Ba2Si3SnZn4 [P4mm, No. 99] / r2SCAN / spectral reflectance R(λ) at 450 nm 56 % / spectral reflectance R(λ) at 550 nm 51 % / spectral reflectance R(λ) at 633 nm 50 % / spectral reflectance R(λ) at 650 nm 50 %
In3O6Sn [R-3, No. 148] / r2SCAN / spectral reflectance R(λ) at 450 nm 5 % / spectral reflectance R(λ) at 550 nm 1 % / spectral reflectance R(λ) at 633 nm 3 % / spectral reflectance R(λ) at 650 nm 6 %
NbS6Ti2 [C2/m, No. 12] / r2SCAN+rVV10 / spectral reflectance R(λ) at 450 nm 21 % / spectral reflectance R(λ) at 550 nm 42 % / spectral reflectance R(λ) at 633 nm 45 % / spectral reflectance R(λ) at 650 nm 45 %
Rh3Si [Pnma, No. 62] / r2SCAN / spectral reflectance R(λ) at 450 nm 60 % / spectral reflectance R(λ) at 550 nm 60 % / spectral reflectance R(λ) at 633 nm 62 % / spectral reflectance R(λ) at 650 nm 62 %
NiIr2 [Immm] / r2SCAN / spectral reflectance R(λ) at 450 nm 73 % / spectral reflectance R(λ) at 550 nm 75 % / spectral reflectance R(λ) at 633 nm 75 % / spectral reflectance R(λ) at 650 nm 76 %
MnNi8 [I4/mmm, No. 139] / r2SCAN / spectral reflectance R(λ) at 450 nm 63 % / spectral reflectance R(λ) at 550 nm 66 % / spectral reflectance R(λ) at 633 nm 62 % / spectral reflectance R(λ) at 650 nm 62 %
CuFe2Ni5 [I4/mmm, No. 139] / r2SCAN / spectral reflectance R(λ) at 450 nm 65 % / spectral reflectance R(λ) at 550 nm 65 % / spectral reflectance R(λ) at 633 nm 65 % / spectral reflectance R(λ) at 650 nm 65 %
InLi2Pd [F-43m, No. 216] / r2SCAN / spectral reflectance R(λ) at 450 nm 50 % / spectral reflectance R(λ) at 550 nm 83 % / spectral reflectance R(λ) at 633 nm 88 % / spectral reflectance R(λ) at 650 nm 89 %
Se8TaZr3 [R-3m, No. 166] / r2SCAN+rVV10 / spectral reflectance R(λ) at 450 nm 28 % / spectral reflectance R(λ) at 550 nm 44 % / spectral reflectance R(λ) at 633 nm 45 % / spectral reflectance R(λ) at 650 nm 45 %
IrMoTa2 [P4/mmm, No. 123] / r2SCAN / spectral reflectance R(λ) at 450 nm 57 % / spectral reflectance R(λ) at 550 nm 63 % / spectral reflectance R(λ) at 633 nm 64 % / spectral reflectance R(λ) at 650 nm 62 %
B4MoV2 [Immm, No. 71] / r2SCAN / spectral reflectance R(λ) at 450 nm 50 % / spectral reflectance R(λ) at 550 nm 52 % / spectral reflectance R(λ) at 633 nm 55 % / spectral reflectance R(λ) at 650 nm 56 %
Mo7V5 [C2/m, No. 12] / r2SCAN / spectral reflectance R(λ) at 450 nm 57 % / spectral reflectance R(λ) at 550 nm 59 % / spectral reflectance R(λ) at 633 nm 60 % / spectral reflectance R(λ) at 650 nm 61 %
Co2P2Sc [P4/nmm, No. 129] / r2SCAN / spectral reflectance R(λ) at 450 nm 47 % / spectral reflectance R(λ) at 550 nm 48 % / spectral reflectance R(λ) at 633 nm 45 % / spectral reflectance R(λ) at 650 nm 46 %
La6Mg5Zn [Cmmm] / r2SCAN / spectral reflectance R(λ) at 450 nm 59 % / spectral reflectance R(λ) at 550 nm 58 % / spectral reflectance R(λ) at 633 nm 63 % / spectral reflectance R(λ) at 650 nm 63 %
LiSe3TeTl [Cmcm, No. 63] / r2SCAN+rVV10 / spectral reflectance R(λ) at 450 nm 49 % / spectral reflectance R(λ) at 550 nm 56 % / spectral reflectance R(λ) at 633 nm 56 % / spectral reflectance R(λ) at 650 nm 55 %
S5Sc5Se [C2/m, No. 12] / r2SCAN / spectral reflectance R(λ) at 450 nm 15 % / spectral reflectance R(λ) at 550 nm 6 % / spectral reflectance R(λ) at 633 nm 15 % / spectral reflectance R(λ) at 650 nm 20 %
Ge2LaMnNi [I-4m2, No. 119] / r2SCAN / spectral reflectance R(λ) at 450 nm 47 % / spectral reflectance R(λ) at 550 nm 48 % / spectral reflectance R(λ) at 633 nm 47 % / spectral reflectance R(λ) at 650 nm 47 %
Heusler Co2SiV / r2SCAN / spectral reflectance R(λ) at 450 nm 62 % / spectral reflectance R(λ) at 550 nm 50 % / spectral reflectance R(λ) at 633 nm 44 % / spectral reflectance R(λ) at 650 nm 43 %
NiSe2Zr [P2/m, No. 10] / r2SCAN / spectral reflectance R(λ) at 450 nm 44 % / spectral reflectance R(λ) at 550 nm 41 % / spectral reflectance R(λ) at 633 nm 43 % / spectral reflectance R(λ) at 650 nm 43 %
Y3Ag2Ga [P4/mmm] / r2SCAN / spectral reflectance R(λ) at 450 nm 40 % / spectral reflectance R(λ) at 550 nm 53 % / spectral reflectance R(λ) at 633 nm 57 % / spectral reflectance R(λ) at 650 nm 57 %
Cu5YZn7 [Imm2, No. 44] / r2SCAN / spectral reflectance R(λ) at 450 nm 54 % / spectral reflectance R(λ) at 550 nm 69 % / spectral reflectance R(λ) at 633 nm 73 % / spectral reflectance R(λ) at 650 nm 73 %
Pt5RhY2 [Pbam, No. 55] / r2SCAN / spectral reflectance R(λ) at 450 nm 64 % / spectral reflectance R(λ) at 550 nm 54 % / spectral reflectance R(λ) at 633 nm 44 % / spectral reflectance R(λ) at 650 nm 44 %
ordered Sr0.5Ca0.5Zn5 [Pmmm, No. 47] / r2SCAN / spectral reflectance R(λ) at 450 nm 65 % / spectral reflectance R(λ) at 550 nm 64 % / spectral reflectance R(λ) at 633 nm 61 % / spectral reflectance R(λ) at 650 nm 61 %
Bi2Y [I4/mcm, No. 140] / r2SCAN+rVV10 / spectral reflectance R(λ) at 450 nm 51 % / spectral reflectance R(λ) at 550 nm 50 % / spectral reflectance R(λ) at 633 nm 52 % / spectral reflectance R(λ) at 650 nm 53 %